Simulation summary

We ran r2SCAN on VH (Cccm, no. 66) and found that its cell volume (8 atoms) is 63.00 Å³.
When chalcopyrite MgGeAs2 is calculated with LDA, the cell volume (Z = 4) is 382.7 Å³ and the volume per atom is 23.92 Å³.